formula	symmetry	theory	result
SrMgNiZn2	Imm2, no. 44	r2SCAN	states at the Fermi level per eV per atom of its element (Sr 4d) 0.70; states at the Fermi level per eV per atom of its element (Ni 3d) 0.50; states at the Fermi level per eV per atom of its element (Zn 3d) 0.008
C19H14F2O5	P-1, no. 2	HSE06	calculated least direct gap 3.64 eV; calculated band gap with spin-orbit coupling 3.63 eV